First-principles data

Task: estimate the r²SCAN with independent particles and G0W0's gap, at 589 nm result for Sn₂₇O₅₂ (space group P2/m) (gap: G0W0, wavelength: 589, thickness: 500).
Answer: refractive index at 589 nm, if that lies below the direct gap 1.95 and birefringence at 589 nm, if that lies below the direct gap 0.126

Q: What does r²SCAN with independent particles and HSE06's gap, at 589 nm give for cubic perovskite BaTiO₃ (gap: HSE06, wavelength: 589, thickness: 500)?
A: The refractive index at 589 nm, if that lies below the direct gap is 2.41 and the birefringence at 589 nm, if that lies below the direct gap is 0.000.